Fe3NV (#123) | LDA (remark: doubtful) | conventional cell volume (5 atoms): 49.36 Å³ | volume per atom: 9.872 Å³
Al2Cu2FeIn2 (#22) | r2SCAN | cell volume: 454.0 Å³ | number of atoms in the cell: 28 | volume per atom: 16.21 Å³
ordered Mg0.5Cd0.5Cl (#166) | vdW-DF-C09 | volume of the conventional unit cell (hexagonal axes, 12 atoms): 300.6 Å³ | volume per atom: 25.05 Å³
CaIn2Si2 (#164) | SCAN | conventional cell volume: 120.9 Å³ | number of formula units Z: 1
MoW3S8 (Imm2) | LDA | unit cell volume (24 atoms): 405.0 Å³
Ga2Y2Zn15 (#166) | r2SCAN+rVV10 | cell volume (hexagonal axes, Z = 3): 880.6 Å³
AlN2Ti (#122) | PBEsol | unit cell volume: 179.5 Å³ | number of formula units Z: 4 | volume per atom: 11.22 Å³
Ge3La2NiPd3Zn3 (#156) | PET-OMat-S (machine-learned potential) | volume of the unit cell (Z = 1): 220.6 Å³
GaHfMgZn (#47) | PBEsol | conventional cell volume (4 atoms): 68.23 Å³
CrGaO3 (#155) | PET-OMat-S (machine-learned potential) | unit cell volume (hexagonal axes): 306.0 Å³ | number of atoms in the cell: 30
Ge2Cu3ZnO6 (P4mm) | r2SCAN+rVV10 | volume of the conventional unit cell: 157.4 Å³ | number of formula units Z: 1 | volume per atom: 13.12 Å³
CdPb3Te4 (#123) | mBEEF | conventional cell volume (Z = 1): 263.2 Å³
Fe6Ni8AlGa (Cmmm) | r2SCAN | unit cell volume: 365.0 Å³ | number of formula units Z: 2
AuBi3 (#225) | PBE | volume of the unit cell (Z = 4): 457.6 Å³
ordered Sr0.5Ca0.5O2 (#5) | MACE-MPA-0 (machine-learned potential) | conventional cell volume (12 atoms): 172.2 Å³
LaZr3 (#25) | PBEsol | conventional cell volume: 98.26 Å³ | number of formula units Z: 1
Ag2GeMgSe4 (#82) | r2SCAN+rVV10 | unit cell volume (Z = 2): 406.7 Å³
Mn(SO4)2·2H2O (#2) | r2SCAN+U+rVV10 | conventional cell volume: 331.5 Å³ | number of atoms in the cell: 34 | volume per atom: 9.750 Å³
ThBi (Pm-3m) | r2SCAN+rVV10 | unit cell volume: 60.82 Å³ | number of atoms in the cell: 2
Pd2Ti2VZr3 (#5) | PBEsol | cell volume: 276.7 Å³ | number of formula units Z: 2
Cs5K5Se3Te2 (#119) | PBE | unit cell volume: 1446 Å³ | number of atoms in the cell: 30 | volume per atom: 48.21 Å³
HfS4Ti (#12) | rev-vdW-DF2 | cell volume: 244.9 Å³ | number of formula units Z: 2 | volume per atom: 20.41 Å³
Au2Mg2Y (#139) | r2SCAN | unit cell volume (Z = 2): 213.2 Å³ | volume per atom: 21.32 Å³
AuCdY4 (#123) | r2SCAN | cell volume V: 167.8 Å³ | number of formula units Z: 1 | volume per atom: 27.97 Å³
VFe3B4 (Pmm2) | r2SCAN | unit cell volume (Z = 1): 66.72 Å³
GeNiRu3Si2Zr2 (#38) | HSE06 | conventional cell volume (Z = 2): 268.8 Å³
strontium metatantalate (SrTa2O6) (#62) | r2SCAN | volume of the conventional unit cell: 474.5 Å³ | number of formula units Z: 4
Al10MgO16 (#160) | HSE06 | volume of the unit cell (hexagonal axes, Z = 3): 750.7 Å³
ClP7Sr2 (#15) | r2SCAN+rVV10 | cell volume V (Z = 16): 3874 Å³ | volume per atom: 24.21 Å³
beta-silver metavanadate (#8) | r2SCAN+rVV10 | conventional cell volume: 488.8 Å³ | number of atoms in the cell: 40 | volume per atom: 12.22 Å³
Na2BeSiS4 (I-4) | r2SCAN | unit-cell volume (Z = 2): 320.5 Å³ | volume per atom: 20.03 Å³
CHf2O (#123) | r2SCAN | unit cell volume: 47.96 Å³ | number of atoms in the cell: 4